Computed values

At the r²SCAN+rVV10 level, Zn2Pt2W3MoS16 (Cmm2) shows a calculated smallest direct band-gap energy Eg,dir of 1.03 eV.
At the DFT-HSE06 level, β-sodium aluminate shows a calculated smallest direct band-gap energy Eg,dir of 5.74 eV.
At the DFT-HSE06 level, Mg6Pb2Ge (Immm) shows a calculated smallest direct band-gap energy Eg,dir of 0.39 eV and a calculated electronic band gap Eg with SOC included of 0.00 eV.
At the SCAN level, LaVI5O16 (P21/c) shows a calculated smallest direct band-gap energy Eg,dir of 1.64 eV.
At the DFT-HSE06 level, anti-K2NiF4-type Ca4P2O shows a calculated smallest direct band-gap energy Eg,dir of 2.29 eV.
At the DFT-HSE06 level, K2AuBi (Cmcm) shows a calculated smallest direct band-gap energy Eg,dir of 1.58 eV.
According to DFT-HSE06, La3BiO7 (Cmcm) has a calculated smallest direct band-gap energy Eg,dir of 3.12 eV, a calculated electronic band gap Eg with SOC included of 2.85 eV and a calculated direct band gap with SOC of 3.12 eV.
At the DFT-HSE06 level, C14H11NO3S (P-1) shows a calculated smallest direct band-gap energy Eg,dir of 3.42 eV and a calculated electronic band gap Eg with SOC included of 3.37 eV.
According to r²SCAN+U, NiFe2SiO6 (Cmme) has a calculated smallest direct band-gap energy Eg,dir of 1.59 eV.
According to r²SCAN+rVV10, Hf2SnO6 (P21/c) has a calculated smallest direct band-gap energy Eg,dir of 2.66 eV.
At the DFT-HSE06 level, TiSb3(PO4)6 (R3) shows a calculated smallest direct band-gap energy Eg,dir of 1.38 eV and a calculated electronic band gap Eg with SOC included of 1.24 eV.
At the r²SCAN+rVV10 level, C6H4KN3O3S (P212121) shows a calculated smallest direct band-gap energy Eg,dir of 3.64 eV.